Computed values

chalcopyrite silver indium disulfide (AgInS2) in I4̄2d, No. 122 by GGA-PBEsol => mean linear thermal expansion coefficient at 300 K 2.919 10⁻⁶/K, mean Grüneisen parameter at 300 K 0.344, heat capacity at constant pressure at 300 K 92.56 J/(mol K), entropy at 298.15 K 150.44 J/(mol K)
Sc4W2Ga3C3 in C2/c by r2SCAN meta-GGA => energy above hull 0.0 meV/atom, cohesive energy 5.91 eV/atom, states at Fermi level 0.36 per eV per atom, unenhanced Sommerfeld coefficient 10.2 mJ/(mol K²), density 7.23 g/cm³, formation energy with spin-orbit coupling -0.621 eV/atom
MoZrNbN2 in R3m, on the lattice of HfZrNbN2 by PBEsol+DMFT => electronic heat capacity coefficient γ 6.065 mJ/(mol K²)
Zn₅PdRh₂Mg₂ in P4/mbm, No. 127 by r2SCAN meta-GGA => energy above hull 75 meV/atom, cohesive energy 2.97 eV/atom, states at Fermi level 0.38 per eV per atom, unenhanced Sommerfeld coefficient 8.9 mJ/(mol K²), density 7.40 g/cm³
Ru2Co5, (0001) film, about 14 Å thick ({111} on the underlying cubic axes), with Ir for the outermost Ru by PBEsol+DMFT => electronic heat capacity coefficient γ 69.790 mJ/(mol K²)
cubic CsMnF3 in Pm-3m by r2SCAN+U => vibrational entropy (50 K) 14.5 J/(mol K), vibrational entropy (100 K) 49.0 J/(mol K), vibrational entropy (200 K) 111.0 J/(mol K), vibrational entropy (298 K) 155.0 J/(mol K), vibrational entropy (600 K) 238.5 J/(mol K), vibrational entropy (1000 K) 301.5 J/(mol K)
Ga₂ZnMn₂ in C2/m, No. 12 by r2SCAN meta-GGA => energy above hull 145 meV/atom, cohesive energy 2.77 eV/atom, states at Fermi level 0.44 per eV per atom, unenhanced Sommerfeld coefficient 5.15 mJ/(mol K²), density 6.70 g/cm³
Al₄Ni₃Pt in Im3̄m, No. 229 by PBEsol+DMFT => electronic heat capacity coefficient γ 7.832 mJ/(mol K²)